Calculated properties

HSE06 gives Ba3GaAs3 in #62 a computed band gap of 1.33 eV.
HSE06 predicts that Ba4CaSnNb2O12 in #166 has a computed band gap of 4.98 eV.
r2SCAN+rVV10 gives Cu(HSeO3)2·2H2O in P21/c a C11 of 44.5 GPa, a C12 of 23.8 GPa, a C13 of 16.2 GPa, a C22 of 45.6 GPa, a C23 of 24.5 GPa and a C33 of 75.1 GPa.
r2SCAN predicts that a neutral Cl-site vacancy in CsClF2 in #58 (32-atom cell) has a total spin moment ms of the cell of 1 Bohr magnetons and a maximum spin magnetic moment on a single atom of 0.322 Bohr magnetons.
r2SCAN predicts that La2CoSn4 in #38 has a density of 7.25 g/cc.
r2SCAN gives La2MnAuC in #123 a net spin moment of 0.00 Bohr magnetons per atom.
r2SCAN+U+rVV10 gives MnO2 in #166 an in-plane (ab) hole effective mass of 3.1 m_e and a m*h,∥c of 17 m_e.
r2SCAN+rVV10 predicts that TlAcGeS4 in #11 has a Ge quadrupolar coupling magnitude of 15.9 MHz and a highest pure quadrupole resonance frequency of germanium of 2.51 MHz.
PBEsol on HSE06 bands predicts that mobile holes (h⁺) in hexagonal Y2O3 in #164 has a 300 K drift mobility of 23 cm²/(V s), a 300 K thermoelectric weighted mobility (μW) of 27 cm²/(V s), a D(300 K) of 0.59 cm²/s, a momentum scattering time (300 K) of 15 fs, a percentage of resistivity due to acoustic-phonon scattering, rounded to the nearest 5 percent of 5 and a conductivity effective mass at 300 K of 1.1 m_e.
HSE06 predicts that a neutral Mo vacancy (13-fold site) in Hf5Mo5Ge6 in P321 (32-atom cell) has a DOS within ~0.4 eV of EF of 0.439 states/eV per atom.
r2SCAN + SOC gives mobile holes (h⁺) in MgHfO3 in #161 a thermoelectric power (TEP) at 300 K with doping of 1e+18 per cubic centimetre of 741 uV/K, a thermoelectric power (TEP) at 300 K with doping of 1e+19 per cubic centimetre of 543 uV/K, a thermoelectric power (TEP) at 300 K with doping of 1e+20 per cubic centimetre of 348 uV/K and a thermoelectric power (TEP) at 300 K with doping of 1e+21 per cubic centimetre of 179 uV/K.
r2SCAN predicts that CuNiSeS in #160 has an avg. spin mag. moment per Ni (own + induced) of 1.28 Bohr magnetons.
r2SCAN predicts that Sc2Pd4CuSn in #166 has a computed band gap of 0.00 eV.
r2SCAN predicts that CrRh3Pt12 in #123 has a worst-axis ρ0λ of 8.93 ×10⁻¹⁶ Ω m² and a current spin polarisation P of -23 %.
r2SCAN with HSE06 band edges gives the Ni interstitial in MgO in #225 (remark: further charges may be stable) a PL FWHM (300 K, hole capture, initial charge 0) of 0.80 eV.
LDA predicts that CrIr3 in #194 (+0.75% uniaxial strain along [0001]) (remark: doubtful) has a V/N of 13.2 Å^3/atom.
HSE06+D3(BJ) gives a neutral Sn-on-Te antisite (site 4 of 5) in Zr4SnSe5Te5 in #156 (45-atom cell) a DOS within ~0.4 eV of EF of 0.215 states/eV per atom.
PBEsol+DMFT gives ordered TiVS0.5Se3.5 in #156 a largest long-lived d-shell local moment in the paramagnetic state of 0.630 Bohr magnetons, a largest instantaneous d-electron local moment of 1.880 Bohr magnetons and a quasiparticle mass enhancement of 1.623.
Experiment gives LiGaO2 (Pna21) a transverse speed of sound of 3500 m/s (orthorhombic, class 2mm, piezoelectrically stiffened shear mode v4D). r2SCAN predicts that LiGaO2 in #33 has a bulk/shear modulus ratio of 1.88, a speed of longitudinal sound waves of 6.22 km/s, a transverse speed of sound of 3.46 km/s, an average sound velocity of 3.86 km/s, a ΘD of 521 K and a lower limit of lattice thermal conductivity of 1.5 W/mK.
r2SCAN predicts that Rb2HAsO4·2H2O in #14 has an E above hull of 0.0 meV atom⁻¹, an atomization energy per atom of 3.79 eV/atom and a density of 3.14 g/cc.
r2SCAN with HSE06 band edges gives Ni on Mg's site in Mg3V2O8 in R-3m a (+2/+1) charge transition level above the VBM of 0.82 eV, a (+2/+1) charge transition level below the CBM of 4.16 eV, a (+1/0) charge transition level above the VBM of 1.31 eV, a (+1/0) charge transition level below the CBM of 3.66 eV and a (0/-1) charge transition level above the VBM of 4.32 eV.
In experiments on CoAl (Pm-3m), the resistivity is 16.6 μΩ cm. r2SCAN predicts that CoAl in #123 has an ab-plane electron-phonon resistivity at 300 K of 3.443 μΩ cm, a 300 K lattice-scattering resistivity along c of 3.430 μΩ cm, an electron-phonon mass enhancement parameter λ of 0.056 and a mean free path of electrons at 300 K of 86.27 nm.
derived from AMSET without the carriers' screening of phonons (r2SCAN's bands fitted to HSE06's, with spin-orbit coupling), and from the phonons' Boltzmann equation (r2SCAN) predicts that Y2Mo4O15 in P21/c has an n-type zT_max at 900 K with κ_lat extrapolated from 300 K of 0.020.
r2SCAN+rVV10 gives amorphous Sn49Zn26In25 oxide (remark: a learned potential made the glass) a site-averaged In Born charge of 3.32 e, a site-averaged O Born charge of -2.08 e, a site-averaged Sn Born charge of 4.01 e and a site-averaged Zn Born charge of 2.19 e.
r2SCAN predicts that MgW4AlC2 in #187 has a density of 12.34 g/cc, a ⟨dNN⟩ of 2.305 Å, a length of lattice vector a of 2.996 Å, a cell parameter along the c axis of 14.04 Å and a mean W-site bond distance (CN = 3) of 2.119 Å.
r2SCAN gives Mg2Ir3PtGe4 in #115 a worst-axis ρ0λ of 33.1 ×10⁻¹⁶ Ω m².
PET-OMat-S (machine-learned potential) predicts that ordered MgPbTe0.75S0.25Se in #1 has a heat of formation of -0.75 eV/atom.
HSE06 predicts that Sr2N2Cl in #15 has a V/N of 20.0 Å^3/atom.
r2SCAN+rVV10 with HSE06 band edges gives WS2 (0001)/AgAlO2 (10-10) a band offset VBM(WS2) − VBM(AgAlO2) of 1.05 eV and a band offset CBM(WS2) − CBM(AgAlO2) of -0.326 eV.
HSE06 predicts that Co on the Cd site in wurtzite-stannite Cu2CdSiS4 (1 in 4) has a ΔE_sub of -0.21 eV.
r2SCAN with HSE06 band edges predicts that Al on the Zn site in double perovskite La2ZnTiO6 (in the growth that favours it most) (remark: further charges may be stable) has a defect formation energy of the +1 charge state for EF at the valence band edge of -2.80 eV.
r2SCAN gives YbPdZn in #62 a worst-axis ρ0λ of 19.2 ×10⁻¹⁶ Ω m².